Simulation summary

DFT-HSE06 run on RbTi2Br9 (P2/c, monoclinic), substitutional Ga on the Ti site (GaTi) finished: transition level above valence band (0/-1) = 1.04 eV, transition level below conduction band (0/-1) = 1.65 eV
r2SCAN with HSE06 band edges run on GaVO4 (C2/m, monoclinic), vanadium-on-Ga antisite finished: transition level above valence band (+2/+1) = 2.34 eV, transition level below conduction band (+2/+1) = 1.37 eV, transition level above valence band (+1/0) = 2.41 eV, transition level below conduction band (+1/0) = 1.30 eV, transition level above valence band (0/-1) = 2.91 eV, transition level below conduction band (0/-1) = 0.80 eV
r2SCAN with HSE06 band edges run on CaMg3SiN4 (I41/a, tetragonal), vacancy on the Mg sublattice (VMg), 16f site at (0.02, 0.09, 0.06) finished: transition level above valence band (-1/-2) = 1.43 eV, transition level below conduction band (-1/-2) = 2.28 eV
DD-RSH-CAM run on B3 MgS, substitutional P on the S site (PS) (remark: further charges may be stable) finished: transition level above valence band (+3/+1) = 1.58 eV, transition level below conduction band (+3/+1) = 4.02 eV, transition level above valence band (+1/0) = 1.99 eV, transition level below conduction band (+1/0) = 3.61 eV, transition level above valence band (0/-1) = 2.84 eV, transition level below conduction band (0/-1) = 2.76 eV
DFT-r2SCAN run on hexagonal La2O3 (P-3m1), C on O's site (remark: the host may rearrange around C_O(+4); the host may rearrange around C_O(+2)) finished: transition level above valence band (+4/+2) = 2.19 eV
DFT-r2SCAN run on 4H-SiC, substitutional As on the Si site complexed with a vacancy on the Si sublattice (AsSi–VSi) (remark: As_Si–v_Si(+1) can rearrange into a lower defect; As_Si–v_Si(0) can rearrange into a lower defect; As_Si–v_Si can rearrange into a lower defect) finished: transition level above valence band (+1/0) = 0.42 eV
r2SCAN with HSE06 band edges run on ordered Ga0.5Al1.5O3 (P-1, triclinic), vacancy on the Ga sublattice (VGa) (remark: further charges may be stable) finished: transition level above valence band (0/-1) = 1.87 eV, transition level below conduction band (0/-1) = 3.89 eV, transition level above valence band (-1/-2) = 2.30 eV, transition level below conduction band (-1/-2) = 3.46 eV, transition level above valence band (-2/-3) = 3.08 eV, transition level below conduction band (-2/-3) = 2.68 eV
DFT-HSE06 run on a-In–O (40 at.% In and 60 at.% O), substitutional C on the O site (CO), avg. over sites (remark: this method failed its lab check; a learned potential made the glass; only 1 of 6 sites gave a value; it probably ionises further) finished: transition level above valence band (+2/0) = 2.91 eV, transition level below conduction band (+2/0) = -0.80 eV
DFT-HSE06 run on Ag2MgSnS4 (I-4), Al on Mg's site (remark: further charges may be stable) finished: transition level above valence band (+1/0) = 1.89 eV, transition level below conduction band (+1/0) = 0.04 eV
r2SCAN with HSE06 band edges run on ilmenite-type ZnSnO3 (R-3, rhombohedral), vacancy on the Sn sublattice (VSn) (remark: further charges may be stable) finished: transition level above valence band (-3/-4) = 2.68 eV, transition level below conduction band (-3/-4) = 0.68 eV
DFT-HSE06 run on monoclinic HfO2, substitutional Ca on the Hf site complexed with substitutional Ti on the Hf site (CaHf–TiHf) finished: transition level above valence band (-2/-3) = 4.39 eV, transition level below conduction band (-2/-3) = 1.29 eV
DD-RSH-CAM run on sulvanite Cu3NbTe4, Nb-on-Cu antisite (NbCu) finished: transition level above valence band (+1/0) = 0.61 eV, transition level below conduction band (+1/0) = 1.02 eV, transition level above valence band (0/-1) = 1.27 eV, transition level below conduction band (0/-1) = 0.36 eV